Computed values

Compound; Space group; Theory; Magnetic moment [Bohr magnetons per atom]
VCr₂O₅; P2/c; r2SCAN+U; 0.00
V₂AgS₄; C2/m; DFT (r2SCAN); 0.43
K₂VCO₇P; P2₁/m; r2SCAN+U; 0.00
SnU₃Rb₃Se₈; R3̄m; r2SCAN+rVV10; 0.47